With r²SCAN, harmonic, at constant volume, we obtain for As1 B6 P5 in C222, #21 a C$_v$ (r2SCAN, harmonic, T = 298 K) of 179 J/(mol K). Calculations on Mg1 Sc4 Y5 in P2/m, #10 with DFT (r2SCAN) yield a formation energy relative to the convex hull of 50 meV/atom, an E$_{coh}$ per atom of 3.81 eV atom⁻¹, a total density of states (TDOS) at E$_F$ of 0.88 per eV per atom, an unrenormalised electronic heat capacity coefficient of 20.6 mJ/(mol K²) and a density of 3.71 g/cc. With DFT (r2SCAN), we obtain for Hf3 N8 Ta1 Y3 in R-3m, #166 a formation energy relative to the convex hull of 48 meV/atom, an E$_{coh}$ per atom of 7.02 eV atom⁻¹, a total density of states (TDOS) at E$_F$ of 0.15 per eV per atom, an unrenormalised electronic heat capacity coefficient of 5.2 mJ/(mol K²), a density of 9.13 g/cc and a spin-orbit-corrected formation energy per atom of -1.831 eV atom⁻¹. Calculations on La4CuZn3 in P4/mmm with DFT (r2SCAN) yield a formation energy relative to the convex hull of 14 meV/atom, an E$_{coh}$ per atom of 3.28 eV atom⁻¹, a total density of states (TDOS) at E$_F$ of 0.96 per eV per atom, an unrenormalised electronic heat capacity coefficient of 18.08 mJ/(mol K²) and a density of 6.53 g/cc. Calculations on Ga2 Ir1 Sc6 in Immm, #71 with DFT (r2SCAN) yield a formation energy relative to the convex hull of 76 meV/atom, an E$_{coh}$ per atom of 4.71 eV atom⁻¹, a total density of states (TDOS) at E$_F$ of 0.50 per eV per atom, an unrenormalised electronic heat capacity coefficient of 10.62 mJ/(mol K²), a density of 5.44 g/cc and a spin-orbit-corrected formation energy per atom of -0.603 eV atom⁻¹. Calculations on C2 Cu1 Ga1 Ti4 in P-6m2, #187 with DFT (r2SCAN) yield a formation energy relative to the convex hull of 87 meV/atom, an E$_{coh}$ per atom of 5.74 eV atom⁻¹, a total density of states (TDOS) at E$_F$ of 0.52 per eV per atom, an unrenormalised electronic heat capacity coefficient of 9.76 mJ/(mol K²) and a density of 5.46 g/cc. Calculations on Th in Fm-3m with r²SCAN, quasi-harmonic to first order, at constant pressure, with the electrons' part, if any yield a C$_p$(300 K) from r2SCAN of 25.9 J/(mol K). In the lab, Th (Fm-3m) shows a heat capacity of 26.2 J/(mol K) (273 K). Calculations on Ge2 Sc3 in P4/mbm, #127 with DFT (r2SCAN) yield a formation energy relative to the convex hull of 84 meV/atom, an E$_{coh}$ per atom of 4.81 eV atom⁻¹, a total density of states (TDOS) at E$_F$ of 0.89 per eV per atom, an unrenormalised electronic heat capacity coefficient of 10.45 mJ/(mol K²) and a density of 4.65 g/cc. Calculations on Cu6 Hf1 Si2 in P4/mmm, #123 with r²SCAN, harmonic, at constant volume yield a C$_v$ (r2SCAN, harmonic, T = 298 K) of 205.2 J/(mol K). Calculations on C1 Ga1 Ta1 Ti1 in P-3m1, #164 with PBEsol+DMFT yield an electronic specific-heat coefficient γ of 3.100 mJ/(mol K²). Calculations on Ba1 Ni1 Se2 in P4/nmm, #129 with DFT (r2SCAN) yield a formation energy relative to the convex hull of 35 meV/atom, an E$_{coh}$ per atom of 4.27 eV atom⁻¹, a total density of states (TDOS) at E$_F$ of 0.26 per eV per atom, an unrenormalised electronic heat capacity coefficient of 2.40 mJ/(mol K²) and a density of 5.84 g/cc. Calculations on Al1 Au1 Br5 in C2/c, #15 with r²SCAN+rVV10 yield a formation energy relative to the convex hull of 60 meV/atom, an E$_{coh}$ per atom of 2.86 eV atom⁻¹, a total density of states (TDOS) at E$_F$ of 0.06 per eV per atom, an unrenormalised electronic heat capacity coefficient of 0.91 mJ/(mol K²), a density of 4.76 g/cc and a spin-orbit-corrected formation energy per atom of -0.710 eV atom⁻¹. Calculations on Al2 Ba3 Si2 in Immm, #71 with DFT (r2SCAN) yield a vibrational entropy S$_{vib}$ at T = 50 K of 39.2 J/(mol K), a vibrational entropy S$_{vib}$ at T = 100 K of 103.6 J/(mol K), a vibrational entropy S$_{vib}$ at T = 200 K of 198.8 J/(mol K), a vibrational entropy S$_{vib}$ at T = 298 K of 262.5 J/(mol K), a vibrational entropy S$_{vib}$ at T = 600 K of 380.8 J/(mol K) and a vibrational entropy S$_{vib}$ at T = 1000 K of 469.0 J/(mol K). Calculations on La3SbO7 in Cmcm with DFT (r2SCAN) yield a heat capacity at 50 K and constant volume of 45 J/(mol K), a heat capacity at 100 K and constant volume of 106 J/(mol K), a heat capacity at 200 K and constant volume of 186 J/(mol K), a heat capacity at 298 K and constant volume of 223 J/(mol K), a heat capacity at 600 K and constant volume of 260 J/(mol K) and a heat capacity at 1000 K and constant volume of 268 J/(mol K). Calculations on Au5 Ca1 Ga1 in I-4m2, #119 with DFT (r2SCAN) yield a formation energy relative to the convex hull of 14 meV/atom, an E$_{coh}$ per atom of 3.58 eV atom⁻¹, a total density of states (TDOS) at E$_F$ of 0.33 per eV per atom, an unrenormalised electronic heat capacity coefficient of 5.46 mJ/(mol K²), a density of 13.6 g/cc and a spin-orbit-corrected formation energy per atom of -0.441 eV atom⁻¹. With r²SCAN+rVV10, we obtain for Cs3InS3 in C2/m a vibrational entropy S$_{vib}$ at T = 50 K of 73.5 J/(mol K), a vibrational entropy S$_{vib}$ at T = 100 K of 151.9 J/(mol K), a vibrational entropy S$_{vib}$ at T = 200 K of 254.1 J/(mol K), a vibrational entropy S$_{vib}$ at T = 298 K of 319.2 J/(mol K), a vibrational entropy S$_{vib}$ at T = 600 K of 438.2 J/(mol K) and a vibrational entropy S$_{vib}$ at T = 1000 K of 527.1 J/(mol K). With first-order quasi-harmonic phonons in HSE06 (with r²SCAN's k-mesh correction), we obtain for C2 In1 Zr4 in Cmcm, #63 an average linear thermal expansion coefficient at 300 K (HSE06) of 6.7 ppm/K, a mean α$_L$ (HSE06, 300–1000 K) of 7.48 ppm/K, a mode-averaged Gruneisen parameter ⟨γ⟩ from HSE06 at T = 300 K of 1.48, an isochoric temperature derivative of pressure at 300 K from the HSE06 hybrid functional of 3.08 MPa/K, a HSE06-calculated bulk modulus in the Reuss approximation at T = 300 K of 150.1 GPa and a specific heat at constant pressure at 300 K calculated with HSE06 of 152.6 J/(mol K). Calculations on Cl3 Hg1 Tl1 in Pnma, #62 with r²SCAN+rVV10 yield a vibrational entropy S$_{vib}$ at T = 50 K of 58.0 J/(mol K), a vibrational entropy S$_{vib}$ at T = 100 K of 117.0 J/(mol K), a vibrational entropy S$_{vib}$ at T = 200 K of 193.0 J/(mol K), a vibrational entropy S$_{vib}$ at T = 298 K of 240.5 J/(mol K), a vibrational entropy S$_{vib}$ at T = 600 K of 326.0 J/(mol K) and a vibrational entropy S$_{vib}$ at T = 1000 K of 389.5 J/(mol K). Calculations on B2 Cl2 Er2 O5 in Pbam, #55 with DFT (r2SCAN) yield a vibrational entropy S$_{vib}$ at T = 50 K of 34 J/(mol K), a vibrational entropy S$_{vib}$ at T = 100 K of 90 J/(mol K), a vibrational entropy S$_{vib}$ at T = 200 K of 184 J/(mol K), a vibrational entropy S$_{vib}$ at T = 298 K of 254 J/(mol K), a vibrational entropy S$_{vib}$ at T = 600 K of 406 J/(mol K) and a vibrational entropy S$_{vib}$ at T = 1000 K of 534 J/(mol K). With PBEsol+DMFT, we obtain for the (001) facet of marcasite-type nickel diselenide (NiSe2) (3.6 Å thick) an electronic specific-heat coefficient γ of 2.610 mJ/(mol K²). Calculations on MgSe in R3m with DFT (r2SCAN) yield a softest optical mode frequency at q = 0 (negative if unstable) of 53.06 1/cm, an orientation-averaged linear thermal expansion coefficient α$_L$(300 K) of 6.058 ppm/K, a Grüneisen coefficient at a temperature of 300 K of 0.629, a constant-pressure heat capacity at 300 K of 46.00 J/(mol K) and an entropy at 298.15 K of 63.46 J/(mol K). Measurements on MgSe (rock salt, Fm-3m) find a heat capacity of 47.98 J/(mol K) (298 K) and a standard entropy of 62.76 J/(mol K) (298 K). Calculations on Au5 Ga1 Mg1 in P4/mmm, #123 with DFT (r2SCAN) yield a formation energy relative to the convex hull of 21 meV/atom, an E$_{coh}$ per atom of 3.38 eV atom⁻¹, a total density of states (TDOS) at E$_F$ of 0.30 per eV per atom, an unrenormalised electronic heat capacity coefficient of 4.90 mJ/(mol K²), a density of 14.29 g/cc and a spin-orbit-corrected formation energy per atom of -0.288 eV atom⁻¹. Calculations on Al1 B4 P4 Sb1 in I-4, #82 with PET-OMAD-S (machine-learned potential) yield a softest optical mode frequency at q = 0 (negative if unstable) of 180.0 1/cm, an orientation-averaged linear thermal expansion coefficient α$_L$(300 K) of 3.328 ppm/K, a Grüneisen coefficient at a temperature of 300 K of 0.643, a constant-pressure heat capacity at 300 K of 172.4 J/(mol K) and an entropy at 298.15 K of 148.9 J/(mol K). Calculations on DyPS4 in I41/acd with DFT (r2SCAN) yield a heat capacity at 50 K and constant volume of 36.0 J/(mol K), a heat capacity at 100 K and constant volume of 74.4 J/(mol K), a heat capacity at 200 K and constant volume of 112.2 J/(mol K), a heat capacity at 298 K and constant volume of 128.4 J/(mol K), a heat capacity at 600 K and constant volume of 143.4 J/(mol K) and a heat capacity at 1000 K and constant volume of 147.6 J/(mol K). Calculations on PdTe2O5 in C2/c with r²SCAN+rVV10 yield a heat capacity at 50 K and constant volume of 35.2 J/(mol K), a heat capacity at 100 K and constant volume of 77.6 J/(mol K), a heat capacity at 200 K and constant volume of 129.6 J/(mol K), a heat capacity at 298 K and constant volume of 156.8 J/(mol K), a heat capacity at 600 K and constant volume of 186.4 J/(mol K) and a heat capacity at 1000 K and constant volume of 194.4 J/(mol K). Calculations on As3 Li1 Si3 in C2/m, #12 (element: Li) with r²SCAN+rVV10, harmonic yield a r2SCAN first phonon gap ω$_{top}$/ω$_{bottom}$ (no gap = 1) of 1.06, a zero-point energy (r2SCAN) of 47.3 meV/atom, a r²SCAN-calculated S$_{vib}$ at 298 K of 186.9 J/(mol K), an average vibrational frequency of Li (r2SCAN) of 256 1/cm, an average force constant of the Li atoms from the r2SCAN meta-GGA of 29 N/m and a r2SCAN rms vibrational amplitude of Li per Cartesian direction at 0 K of 0.1058 Å. With DFT (r2SCAN), we obtain for B3 Co4 in Pnma, #62 a formation energy relative to the convex hull of 72 meV/atom, an E$_{coh}$ per atom of 5.53 eV atom⁻¹, a total density of states (TDOS) at E$_F$ of 0.48 per eV per atom, an unrenormalised electronic heat capacity coefficient of 7.84 mJ/(mol K²) and a density of 7.84 g/cc. With DFT (r2SCAN), we obtain for Cu1 Ge3 V12 in Pmmm, #47 a formation energy relative to the convex hull of 24 meV/atom, an E$_{coh}$ per atom of 4.74 eV atom⁻¹, a total density of states (TDOS) at E$_F$ of 1.04 per eV per atom, an unrenormalised electronic heat capacity coefficient of 39.4 mJ/(mol K²) and a density of 6.96 g/cc. With DFT (r2SCAN), we obtain for Au4 Sr1 Te1 in F-43m, #216 a formation energy relative to the convex hull of 170 meV/atom, an E$_{coh}$ per atom of 3.47 eV atom⁻¹, a total density of states (TDOS) at E$_F$ of 0.005 per eV per atom, an unrenormalised electronic heat capacity coefficient of 0.072 mJ/(mol K²), a density of 12.64 g/cc and a spin-orbit-corrected formation energy per atom of -0.503 eV atom⁻¹. With DFT (r2SCAN), we obtain for Ga9 Sr3 Zn2 in Immm, #71 a formation energy relative to the convex hull of 85 meV/atom, an E$_{coh}$ per atom of 2.81 eV atom⁻¹, a total density of states (TDOS) at E$_F$ of 0.31 per eV per atom, an unrenormalised electronic heat capacity coefficient of 10.4 mJ/(mol K²) and a density of 5.86 g/cc. With r²SCAN+rVV10, we obtain for Cu1 Ge4 Te5 in I4/mmm, #139 a formation energy relative to the convex hull of 93 meV/atom, an E$_{coh}$ per atom of 3.28 eV atom⁻¹, a total density of states (TDOS) at E$_F$ of 0.34 per eV per atom, an unrenormalised electronic heat capacity coefficient of 8.1 mJ/(mol K²), a density of 6.67 g/cc and a spin-orbit-corrected formation energy per atom of 0.017 eV atom⁻¹. Calculations on Cu1 W2 in Fmmm, #69 with DFT (r2SCAN) yield a softest optical mode frequency at q = 0 (negative if unstable) of 80.40 1/cm, an orientation-averaged linear thermal expansion coefficient α$_L$(300 K) of 7.317 ppm/K, a Grüneisen coefficient at a temperature of 300 K of 2.013, a constant-pressure heat capacity at 300 K of 73.59 J/(mol K) and an entropy at 298.15 K of 105.42 J/(mol K).